DFT results

At the MACE-MPA-0 (machine-learned potential) level, AgBrIK (R3m) shows a unit cell volume (hexagonal axes, Z = 3) of 405.1 Å³.
According to PBE+D3(BJ), zinc-blende HgSe (F-43m) has a unit-cell volume of 235.2 Å³ and a number of formula units Z of 4.
According to DFT (r2SCAN), Bi2SeS2 (Pnma) has a unit cell volume (20 atoms) of 542.0 Å³ and a volume per atom of 27.10 Å³.
At the HISS level, As2GaIn (Cm) shows a cell volume V of 600.4 Å³, a number of formula units Z of 6 and a volume per atom of 25.02 Å³.
At the rigid-ion Morse (force field) level, Ge2O8SiSn (C2/m) shows a cell volume V of 233.5 Å³ and a number of formula units Z of 2.
At the SevenNet-0 (machine-learned potential) level, Mg7S3Te4 (R3m) shows a conventional cell volume (hexagonal axes, 42 atoms) of 1226 Å³.
According to DFT-PBEsol, AgCuTi4Zr6 (I4/mmm) has a cell volume V of 456.8 Å³ and a number of formula units Z of 2.
According to MACE-MPA-0 (machine-learned potential), Ag2ZnSnS4 (Ama2) has a conventional cell volume of 756.7 Å³, a number of atoms in the cell of 32 and a volume per atom of 23.65 Å³.
At the DFT-PBE level, Cr2CuO7 (C2/c) shows a unit cell volume (40 atoms) of 826.4 Å³.
At the DFT (r2SCAN) level, AsBaTc3Zr4 (P4/nmm) shows a conventional cell volume of 430.6 Å³ and a number of formula units Z of 2.
At the DFT (r2SCAN) level, C2NbTa (P4/nmm) shows a volume of the conventional unit cell (8 atoms) of 89.44 Å³.
According to r²SCAN+rVV10, Na2LiP (Cmcm) has a cell volume (Z = 4) of 332.8 Å³ and a volume per atom of 20.80 Å³.
According to MACE-MPA-0 (machine-learned potential), Co5Nb2W (Imm2) has a volume of the unit cell of 208.3 Å³, a number of formula units Z of 2 and a volume per atom of 13.02 Å³.
At the DFT-PBEsol level, In4P2AsSb (Pmm2) shows a volume of the conventional unit cell of 226.0 Å³ and a number of atoms in the cell of 8.
According to vdW-DF2, CdLi3 (Fm-3m) has a unit-cell volume of 288.5 Å³ and a number of atoms in the cell of 16.
According to DFT (r2SCAN), BaCuPdSb2 (P4/nmm) has a volume of the conventional unit cell of 241.8 Å³, a number of atoms in the cell of 10 and a volume per atom of 24.18 Å³.
According to DFT-PBEsol, AuGa6La (P4/mmm) has a unit cell volume of 154.4 Å³ and a number of formula units Z of 1.
According to rVV10, Cr5B3 (I4/mcm) has a unit cell volume of 296.6 Å³ and a number of atoms in the cell of 32.
According to MACE-MPA-0 (machine-learned potential), SrCa3Hg2Ge2 (P-4m2) has a unit-cell volume of 214.9 Å³ and a number of atoms in the cell of 8.
According to DFT-PBEsol, S3W (Pmma) has a unit cell volume of 224.9 Å³ and a number of formula units Z of 2.
According to DFT (r2SCAN), BLa3O6 (P-3) has a unit-cell volume (20 atoms) of 319.0 Å³ and a volume per atom of 15.95 Å³.
According to DFT-PBE, AuRb (I41md) has a cell volume V of 352.5 Å³, a number of atoms in the cell of 8 and a volume per atom of 44.06 Å³.
At the rigid-ion Morse (force field) level, CaO4SnSr (Cmcm) shows a unit cell volume (28 atoms) of 402.5 Å³.
According to PET-OMat-S (machine-learned potential), NaRb (Pm-3m) has a unit cell volume of 123.5 Å³ and a number of atoms in the cell of 2.
According to DFT (r2SCAN), BaCaPd (Pnma) has a unit cell volume (Z = 4) of 388.0 Å³.
At the DFT (r2SCAN) level, alluaudite-type CdIn2NaO12P3 shows a unit cell volume (76 atoms) of 974.3 Å³.
At the DFT (r2SCAN) level, GeNbRh (F-43m) shows a conventional cell volume of 209.7 Å³, a number of atoms in the cell of 12 and a volume per atom of 17.47 Å³.
At the r²SCAN+rVV10 level, C16H28N6O18P4Zn2 (P-1) shows a conventional cell volume of 679.3 Å³ and a number of atoms in the cell of 74.
At the DFT (r2SCAN) level, Sn6Se5Te (P-3m1) shows a unit cell volume of 336.4 Å³ and a number of formula units Z of 1.
According to PET-OMAD-S (machine-learned potential), Al3In3P4As2 (P3m1) has a unit cell volume (Z = 1) of 284.2 Å³.
At the DFT (r2SCAN) level, CuIO6Sr (P312) shows a conventional cell volume of 122.6 Å³ and a number of atoms in the cell of 9.
According to PET-OMAD-S (machine-learned potential), LiLuO2 (I41/amd) (remark: doubtful: it relaxed to a cell whose proportions differ from the given one's by over 8%) has a unit cell volume (Z = 4) of 175.9 Å³.